Compound	Space group	Case	Theory	Sommerfeld constant [mJ/(mol K²)]
Ta5Nb2	I4/mmm	-	PBEsol+DMFT	24.213
ordered VMn2Ge0.5Si0.5	P4/mmm	ordering with P4/mmm symmetry, 33% of pairs unlike	PBEsol+DMFT	10.148